First-principles data

Y2CuAg (Amm2)
functional: r²SCAN
average Bader charge of Y: 1.55 e
average Bader charge of Cu: -1.45 e
average Bader charge of Ag: -1.64 e

BaSrMg4N4 (P-3m1)
functional: HSE
calculated smallest direct gap: 2.18 eV

CrB-type NiB(010)/orthorhombic Si₂N₂O(010) interface
functional: r2SCAN+rVV10
remark: this method failed a lab check: work of separation
interfacial work of separation: 1.66 J/m^2

ZrPd₃Au₂ (Cmmm), (001)-plane biaxial strain: +1%
functional: MACE-MPA-0 (machine-learned potential)
average volume per atom: 17.1 Å^3/atom

cubic Y2O3 (Ia-3), Al on Y's site
functional: PBE0
(2+/+) charge transition level above the VBM: 1.00 eV
(+/0) charge transition level above the VBM: 1.25 eV
(0/−) charge transition level above the VBM: 5.70 eV

Fe₃Pt₂Ni (C2/m)
functional: r²SCAN
calculated bandgap energy: 0.00 eV

Zr8Ge7SiO32 (I-4)
functional: HSE
mass density: 5.96 g/cm³
energy above the convex hull of competing phases: 12 meV per atom

Pt₂Cm₅O₁₂ (C2/m)
functional: HSE
calculated bandgap energy: 0.00 eV

Sc₈Zr₂ZnHg (I4/mmm)
functional: GGA-PBEsol
frequency of the lowest Γ-point optical mode (negative values denote imaginary frequencies): 60.42 cm-1

Rb₂PuCl₆ (P-3m1)
functional: GGA-PBEsol
ΔEf: -1.96 eV atom⁻¹

NbV₃O₈ (Cmmm)
functional: r2SCAN+U
bulk modulus B: 240 GPa

AlBr₃ (P2₁/c)
functional: GGA-PBEsol
remark: it relaxed far from the starting structure
ΔEf: -1.06 eV atom⁻¹
experiment: formation enthalpy = -511.3 kJ/mol (monoclinic, 298 K)

Zn2SSe (R3m)
functional: GGA-PBEsol
ΔE (vs. Cm phase): -1.47 meV per atom

Fr₂NaPuCl₆ (Fm-3m)
functional: r2SCAN+U
energy above the convex hull: 0.0 meV per atom
mass density: 4.67 g/cm³

Au₃Sn₄As (Cmmm)
functional: r²SCAN
R(450 nm): 82 %
R(550 nm): 82 %
R(633 nm): 83 %
R(650 nm): 83 %

ordered MgTe₀.₈Se₀.₂ (P3m1)
functional: r2SCAN+rVV10
energy above the convex hull: 19 meV per atom
cohesive energy: 3.28 eV atom⁻¹
mass density: 3.71 g/cm³
formation energy with SOC: -1.091 eV atom⁻¹

Im-3m W(110) on Fd-3m ZnAl2O4(100), fit 2
functional: r2SCAN+rVV10
remark: this method failed a lab check: work of separation
interfacial work of separation: 2.90 J/m^2

Ba₂Ag₂S₂Se (C2/m), (001)-plane biaxial strain: +1.5%
functional: r²SCAN
E_strained − E_unstrained: 3.578 meV per atom
half-trace of the in-plane stress tensor (compression negative): 1.312 GPa

Co₆Pt₁₈BP₃ (Pmmm)
functional: r²SCAN
calculated bandgap energy: 0.00 eV

Y4Al4O11 (P1), holes
functional: r2SCAN with spin–orbit coupling
peak relaxation-time-normalized power factor at 300 K: 7.7 ×10¹⁰ W/(m K² s)
peak relaxation-time-normalized power factor at 600 K: 14 ×10¹⁰ W/(m K² s)
peak relaxation-time-normalized power factor at 900 K: 20 ×10¹⁰ W/(m K² s)

cubic YH₂(111)/rhombohedral Bi₂GeTe₄(0001) interface
functional: r2SCAN+rVV10
closest atomic contact across the interface: 2.93 Å
interfacial dipole shift: -2.02 eV

skutterudite Co2Ge3S3 (R-3), Ge vacancy, site 18f at 0.01 0.84 0.34, in the growth that favours it most
functional: r2SCAN with HSE06 band edges
remark: further charges may be stable
defect formation energy at the valence band maximum (q = -1): 2.25 eV
defect formation energy at the valence band maximum (q = -2): 2.36 eV
defect formation energy at the valence band maximum (q = -3): 3.46 eV
defect formation energy at the valence band maximum (q = -4): 4.85 eV

AgPd(CO3)2 (P-1)
functional: r²SCAN
hole effective mass at 23 degrees from the direction perpendicular to the bc plane: 1.9 m_e
hole effective mass along a direction 22° from [01−1]: 6.3 m_e
hole effective mass along a direction 2° from [1−1−1]: 30 m_e

Ag₂BiSbSe₄ (Imma), Ag vacancy (V(Ag)), Wyck. 4a, frac. coords. 0 0 0, most defect-favoring growth limit
functional: r2SCAN with HSE06 band edges
defect formation energy at the valence band maximum (q = 0): -0.04 eV
defect formation energy at the valence band maximum (q = -1): -0.04 eV

Bi2ScAlO6 (R3), +1.5% biaxial strain in the (0001) plane, other dimensions held
functional: r²SCAN
remark: without LO-TO splitting
highest optical phonon frequency at Γ: 695 cm-1

Hf₂Rh₅AlB₂ (P4/mbm)
functional: r²SCAN
interband contribution to ε2 at 3 eV: 14
interband contribution to ε2 at 5 eV: 12

α-Mn₃O₄
functional: r2SCAN+U
mass density: 4.80 g/cm³
energy above the convex hull of competing phases: -57 meV per atom
experiment: density = 4.85 g/cm³ (native mineral)

Mg₂CdZnS₄ (I-42m), neutral Zn vacancy (V(Zn)), zinc-rich environment
functional: r²SCAN
total moment difference (final − initial): 0.0 μB

Mn₆AlGe (P4/mmm)
functional: r²SCAN
Mn 3d partial density of states at the Fermi level per eV per Mn atom: 0.48
Al 3p partial density of states at the Fermi level per eV per Al atom: 0.25
Ge 4s partial density of states at the Fermi level per eV per Ge atom: 0.018
Ge 4p partial density of states at the Fermi level per eV per Ge atom: 0.18

EuCd₂I₆ (R-3m)
functional: r2SCAN+rVV10
remark: the magnetic order is undecided
highest magnetic moment on any atom: 6.90 μB
magnetization: 0.24 T
lowest energy among non-FM spin configurations, referenced to FM: 0.0 meV per magnetic atom

Sr₂TiO(PO₄)₂ (Cc)
functional: HSE
calculated bandgap energy: 4.54 eV

Ba₃Cu₂Ga₃ (C2/m)
functional: r²SCAN
lightness (L*): 81
redness (a*): -5
CIELAB b*: 12
CIE 1976 a,b chroma: 13